crystal	method	remark	conduction band discontinuity ΔEc (positive if higher in the top layer) [eV]
TiNBr/SiH heterobilayer	r2SCAN+rVV10 with HSE06 band edges	unreliable, as it has next to no gap	-2.37
PtSTe/W₀.₇₅Mo₀.₂₅S₂ heterobilayer	r2SCAN+rVV10 with HSE06 band edges	-	0.106